Calculated properties

According to LDA, Al3NiFe2U3 [P-62m] (remark: another spin order may be lower) has a net moment per formula unit of 2.60 μB.

At the PBEsol level, RhCo [P-6m2] shows a net magnetic moment of 2.38 μB/formula unit.